Mn2SCl2 [P-3m1] was studied in r2SCAN+rVV10, where its shortest Mn–Cl distance equals 2.53 Å and its shortest Mn–S distance equals 2.58 Å.

Within r²SCAN, NaBi₂Sb₃O₁₁ [Pn-3] is found to have a modulus of the bismuth nuclear quadrupole coupling e²Qq/h of 737 MHz, a highest ν_NQR(Bi) of 123 MHz, a V_zz(Sb) of 4.15 ×10²¹ V/m², an asymmetry parameter η of the Sb EFG tensor of 0.67, a modulus of the antimony nuclear quadrupole coupling e²Qq/h of 54.5 MHz and a highest ν_NQR(Sb) of 15.2 MHz.

Within r²SCAN, Ca₂Fe₂Co₃C₄ [Fmmm] is found to have an ω_p of 1.99 eV, a v_F,rms of 3.21 ×10⁵ m/s, a resistivity–mean free path product (ρλ) of 41.7 ×10⁻¹⁶ Ω m², a minimum plasma frequency of 1.72 eV, a highest plasma frequency ω_p in any direction of 2.12 eV and a figure of merit ρλ along the optimal transport axis of 35.8 ×10⁻¹⁶ Ω m².

Within OFR2, Ti₃CoPt₂Si₃ [P3m1] ((0001) in-plane biaxial strain of +1%) is found to have an electronic DOS in a window of about ±0.2 eV centered on the Fermi energy of 0.567 states/eV per atom.

Tl₂NiF₄ [I4/mmm] was studied in r2SCAN+U, where its ab-plane effective electron mass equals 0.53 m_0 and its m_e*[001] equals 0.77 m_0.

Within r2SCAN+rVV10 with HSE06 band edges, a film of orthorhombic perovskite sodium magnesium fluoride (010) on cubic perovskite strontium manganite (100) is found to have a band offset VBM(film) − VBM(substrate) of -2.57 eV and a band offset CBM(film) − CBM(substrate) of 5.08 eV.

Within r²SCAN, MgRhSi [Pnma] is found to have a calculated band-gap energy of 0.00 eV.

Within r²SCAN, CaAg₄In₆ [I-42m] is found to have an unscreened Drude plasma frequency ħω_p of 4.65 eV, a minimum unscreened plasma energy over polarizations of 4.26 eV, a ħω of the lowest plasmon of 10.54 eV, a localised surface plasmon Q factor (−ε_1/ε_2) for 633 nm light of 0.89, a total solar absorptance of an opaque surface of 26 % and a visible light transmittance of a 10 nm film of 20 %.

Within r²SCAN, La3CuO6 [P2/m] is found to have a Bader volume averaged over La sites of 18.1 Å³, a Bader volume averaged over Cu sites of 11.5 Å³ and a Bader volume averaged over O sites of 13.8 Å³.

A 2D sheet of Hf₂TaSe₃Te₃ [Cm] (1L) was studied in TM, where its electronic DOS in a window of about ±0.2 eV centered on the Fermi energy equals 0.400 states/eV per atom.

Within r²SCAN, Ta₂WMo₂ [Fmm2] is found to have a lattice parameter a of 3.202 Å, a b of 4.599 Å, a lattice constant c of 22.42 Å, a density ρ of 14.84 g/cm³, an avg. NN distance r_NN of 2.733 Å and a shortest interatomic distance of 2.690 Å.

Na2Li2OsO6 [P-31m] was studied in r2SCAN shifted to the HSE06 gap, where its calculated absorption threshold measured from the band-gap energy equals 0.18 eV, its energy at which direct absorption first reaches 10 per micrometre equals 2.84 eV, its 589 nm absorption coefficient due to k-conserving transitions equals 0.00 per μm and its ideal solar cell efficiency for a 0.5 μm thick absorber with direct absorption only equals 8.8 %.